Computed values

We ran PET-MAD-S 1.6 (machine-learned potential) on BaMgSe2 [R3m] and found that its Voigt–Reuss–Hill shear modulus is 27.73 GPa, its Young's modulus E in the Hill approximation is 70.24 GPa, its elastic modulus C11 is 83.24 GPa, its elastic modulus C12 is 37.21 GPa, its elastic modulus C13 is 23.96 GPa and its elastic modulus C33 is 115.7 GPa.
When CsKPdCl4 [Pmmm] is calculated with DFT (LDA), the Voigt–Reuss–Hill shear modulus is 10.75 GPa, the Young's modulus E in the Hill approximation is 27.45 GPa, the ν_H is 0.277, the v_L (polycrystal) is 3.198 km/s and the polycrystalline transverse sound velocity is 1.777 km/s.
When Cu3In2 [C2/m] is calculated with PET-OMAD-S (machine-learned potential) (remark: doubtful: it relaxed to a cell whose proportions differ from the given one's by over 8%), the Voigt–Reuss–Hill shear modulus is 17.53 GPa, the Young's modulus E in the Hill approximation is 48.97 GPa, the ν_H is 0.397, the v_L (polycrystal) is 3.450 km/s, the polycrystalline transverse sound velocity is 1.428 km/s and the elastic Debye temperature θ_D is 190.0 K.
We ran MACE-MPA-0 (machine-learned potential) on Hf2RuSi2 [P4/mbm] and found that its Voigt–Reuss–Hill shear modulus is 76.60 GPa, its Young's modulus E in the Hill approximation is 200.1 GPa, its elastic modulus C11 is 229.7 GPa, its elastic modulus C12 is 163.9 GPa, its elastic modulus C13 is 134.7 GPa and its elastic modulus C33 is 227.9 GPa.
We ran SevenNet-0 (machine-learned potential) on Hf2Co3Zn [P-3m1] and found that its Voigt–Reuss–Hill shear modulus is 23.33 GPa, its Young's modulus E in the Hill approximation is 66.78 GPa, its elastic modulus C11 is 202.1 GPa, its elastic modulus C12 is 148.6 GPa, its elastic modulus C13 is 133.9 GPa and its elastic modulus C33 is 221.4 GPa.
When delafossite ScCuO2 [R-3m] is calculated with DFT (r2SCAN), the Voigt–Reuss–Hill shear modulus is 46.83 GPa, the Young's modulus E in the Hill approximation is 127.1 GPa, the elastic modulus C11 is 221.7 GPa, the elastic modulus C12 is 72.25 GPa and the elastic modulus C13 is 105.4 GPa.
When MgAu5Ag2 [I4/mmm] is calculated with PET-OMAD-S (machine-learned potential), the Voigt–Reuss–Hill shear modulus is 36.75 GPa, the Young's modulus E in the Hill approximation is 100.7 GPa, the elastic modulus C11 is 166.4 GPa, the elastic modulus C12 is 110.0 GPa, the elastic modulus C13 is 110.8 GPa and the elastic modulus C33 is 165.7 GPa.
When CsFe2Sb2 [I4/mmm] is calculated with PET-OMat-S (machine-learned potential) (remark: doubtful: it relaxed to a cell whose proportions differ from the given one's by over 8%), the Voigt–Reuss–Hill shear modulus is 15.30 GPa, the Young's modulus E in the Hill approximation is 39.26 GPa, the elastic modulus C11 is 39.93 GPa, the elastic modulus C12 is 25.30 GPa, the elastic modulus C13 is 23.15 GPa and the elastic modulus C33 is 49.31 GPa.
We ran PET-OMat-S (machine-learned potential) on Ag2Ga4As2SeS3 [C2] and found that its Voigt–Reuss–Hill shear modulus is 25.03 GPa, its Young's modulus E in the Hill approximation is 65.45 GPa, its ω_max(Γ) of the simulation cell is 308.0 cm⁻¹, its ΔE_mix vs. I-4m2 AgGa2AsSe2 and I-4m2 AgGa2AsS2 is -0.170 meV atom⁻¹, its ν_H is 0.307 and its v_L (polycrystal) is 4.309 km/s.
When HfTiGe2O8 [C2/m] is calculated with DFT (PBEsol), the Voigt–Reuss–Hill shear modulus is 119.0 GPa, the Young's modulus E in the Hill approximation is 303.7 GPa, the ν_H is 0.276, the v_L (polycrystal) is 7.612 km/s and the polycrystalline transverse sound velocity is 4.234 km/s.
We ran PET-OMat-S (machine-learned potential) on MnFeCoNi5 [P4/mmm] and found that its Voigt–Reuss–Hill shear modulus is 91.95 GPa, its Young's modulus E in the Hill approximation is 235.7 GPa, its elastic modulus C11 is 242.4 GPa, its elastic modulus C12 is 149.8 GPa, its elastic modulus C13 is 143.3 GPa and its elastic modulus C33 is 263.4 GPa.
We ran PET-OMat-S (machine-learned potential) on Mn3Zn [R-3m] and found that its Voigt–Reuss–Hill shear modulus is 74.28 GPa, its Young's modulus E in the Hill approximation is 165.7 GPa, its elastic modulus C11 is 197.8 GPa, its elastic modulus C12 is 3.83 GPa, its elastic modulus C13 is -0.29 GPa and its elastic modulus C33 is 246.8 GPa.